Simulation summary

With DFT (r2SCAN), we obtain for Ba3YIr2O9 [P63/mmc] a per cent change in a-axis length for a unit-cell volume change of 1 per cent of 0.37 and a linear strain along c (%) per 1% increase in volume of 0.26.